- CaBeSi [I41md]: r2SCAN meta-GGA volume of the unit cell (Z = 4) 225.0 Å³, volume per atom 18.75 Å³
- ScTi6Mo [P-6m2]: DFT (PBEsol) unit cell volume 136.1 Å³, number of formula units Z 1
- NaRbSe [P4/nmm]: PET-OMat-S (machine-learned potential) cell volume V (6 atoms) 215.2 Å³
- HfNi4ScSi2 [Amm2]: r2SCAN+rVV10 volume of the unit cell 213.0 Å³, number of atoms in the cell 16